cubic Bi12Ir4Sr (space group Im-3) was studied in r2SCAN+rVV10, where its enthalpy of formation equals -0.17 eV/atom.

Pm on Sr's site in Sr2(NO3)(OH)3 (space group P-62m) (in equilibrium with the phases into which the crystal would decompose) was studied in r2SCAN with HSE06 band edges (remark: further charges may be stable), where its formation energy (charge +1, Fermi level at VBM) equals -1.96 eV.

Within r2SCAN with HSE06's shift, glassy 53.3Ta2O5-10.7Bi2O3-14.8SiO2-21.3TeO2 (mol%) (remark: a learned potential made the glass) is found to have a computed Tauc gap of 4.501 eV and an optical constant n at 633 nm of 2.091.

monoclinic C2H6Zn (space group P2_1/c) (at a pressure of 2 GPa) was studied in G0W0+BSE, where its electron–hole binding energy of the lowest direct excitonic state equals 1.074 eV, its E_X (lowest bright state) equals 5.884 eV and its real part of the complex refractive index at 589 nm with excitonic effects equals 1.870.

Within r2SCAN meta-GGA, tetragonal Tl3Mn4As4 (space group I4/mmm) is found to have a modulus of rigidity (G) of 10 GPa and a Young modulus of 26 GPa.

rhombohedral PuCsSeS (space group R3m) was studied in r2SCAN+rVV10, where its electron effective mass in the ab plane equals 7.4 m0.

CrAgCs2Cl6 double perovskite (space group Fm-3m) was studied in HSE06 hybrid DFT, where its computed smallest direct band-gap energy E_g,dir equals 3.30 eV.

Within r2SCAN meta-GGA, Al3AsSb2 (space group Imm2) is found to have a volume of 27.1 Å^3/atom.

A neutral In vacancy (site 3 of 3) in In3Ga2AlP6 (space group Pm) (24-atom cell) was studied in DFT-LDA (remark: doubtful: the moment doesn't fit the electron count, so bands are partly filled on this k-mesh), where its net spin magnetisation per cell equals 0.844 μB and its max. atomic spin moment m_s equals 0.343 μB.

Within r2SCAN meta-GGA, orthorhombic Rh3Li (space group Imm2) is found to have a 4d-projected electron count per Rh site in the occupied bands of 8.2 and an occupied Rh 4d band center relative to the Fermi level of -2.65 eV.

B1 BaSe(210) (terminated by a half-occupied layer of BaSe over BaSe) was studied in r2SCAN+rVV10, where its surface energy γ equals 0.66 J m⁻².

Within r2SCAN meta-GGA, HoNi4P2 (space group P42/mnm) is found to have a D(E_F) of 0.70 per eV per atom.

orthorhombic GaZn2Pt5 (space group Pbam) was studied in r2SCAN meta-GGA, where its interband part of Im ε(ω) at a photon energy of 3 eV equals 11 and its interband part of Im ε(ω) at a photon energy of 5 eV equals 7.0.

monoclinic UCuNaS4 (space group P2_1/m) was studied in r2SCAN meta-GGA, where its absolute value of the spin moment μ_S at the U site (SOC included) equals 1.34 μB.

Within r2SCAN+rVV10, Os(0001) deposited on NiGe(210) is found to have a work of separation W_sep of 3.28 J m⁻², a W_ad (capped at 2γ_metal) of 3.28 J m⁻², a θ_c of 96 deg and a separation between the metal and substrate slabs of 1.89 Å.

The (100) surface of AgAu5 (space group C2/m) was studied in r2SCAN meta-GGA, where its electron work function equals 5.06 eV.

monoclinic PuSc2K2S6 (space group C2/m) was studied in r2SCAN+rVV10, where its E above hull equals 20 meV per atom, its E_coh per atom equals 4.93 eV/atom, its density equals 3.57 g/cm³ and its ΔE_f with SOC equals -1.988 eV/atom.

Within r2SCAN+rVV10 with HSE06 band edges, P2/c InTaO4(110) on Pnma GdAlO3(100) (remark: 4f levels left out) is found to have a valence band lineup (InTaO4 measured from GdAlO3) of 0.551 eV and a conduction band lineup (InTaO4 measured from GdAlO3) of -0.927 eV.

trigonal VTaN2 (space group P31m) was studied in PBEsol+DMFT, where its highest long-lived on-site d-electron moment in the paramagnetic (PM) phase equals 0.121 μB, its instantaneous d-shell moment (maximum over sites) equals 1.696 μB and its QP mass enhancement equals 1.220.

monoclinic In2Pd2Y (space group P2_1/m) was studied in r2SCAN meta-GGA, where its real part of the dielectric function at 633 nm equals -1.1 and its imaginary permittivity ε″ at 633 nm equals 17.

elpasolite CrNaRb2F6 was studied in r2SCAN+U, where its E_VBM − E_VBM(opposite spin) equals 2.19 eV and its E_CBM(opposite spin) − E_CBM equals 0.93 eV.

Within r2SCAN meta-GGA, a small electron polaron in tetragonal Y4Si2O7S3 (space group I4_1/amd) (remark: no self-trapped carrier was found) is found to have a polaron binding energy of 0.00 eV.

hexagonal AlAg3Ca2 (space group P6_3/mmc) was studied in r2SCAN meta-GGA, where its width of the energy range where the principal components of Re ε differ in sign equals 0.00 eV and its average interband ε₂ between 800 and 2500 nm equals 50.

Within r2SCAN+rVV10, P4_2/mnm CrO2(100) deposited on I4/mmm SnF4(001) (remark: this method failed a lab check: work of separation) is found to have a work of separation W_sep of 0.65 J m⁻².